compound, symmetry, case, method, C_V(298 K) from r2SCAN harmonic phonons [J/(mol K)]
ZrRhSb, F-43m, -, "r2SCAN+rVV10, harmonic, at constant volume", 70.5
lithium lanthanum orthosilicate (LiLaSiO4), "I-4, No. 82", -, "r2SCAN, harmonic, at constant volume", 120.4
La3Rh4Ge16, "I4/mmm, No. 139", -, "r2SCAN, harmonic, at constant volume", 547
NbBS, "P-3m1, No. 164", -, "r2SCAN+rVV10, harmonic, at constant volume", 56.4
BaRu2Sb2, "I4/mmm, No. 139", element: Sb, "r2SCAN+rVV10, harmonic, at constant volume", 118.5
ThSi2-type yttrium disilicide (YSi2), "I4_1/amd, No. 141", -, "r2SCAN+rVV10, harmonic, at constant volume", 67.2
HoMgO3, "Pnma, No. 62", element: O, "r2SCAN, harmonic, at constant volume", 101.0
pyrite-type rhodium ditelluride (RhTe2), -, element: Te, "r2SCAN+rVV10, harmonic, at constant volume", 72.0